First-principles data

crystal & symmetry & functional & remark & B/G & v$_l$ [km s⁻¹] & sound velocity v$_T$ (shear mode) [km s⁻¹] & average elastic wave velocity v$_m$ [km s⁻¹] & characteristic Debye temperature Θ [K] & theoretical minimum κ$_L$ [W/m·K] \\
\hline
CrNbTa$_4$ & No. 123 & r²SCAN & metallic, and in good metals electrons carry most of the heat & 3.10 & 4.43 & 2.10 & 2.37 & 274 & 0.73 \\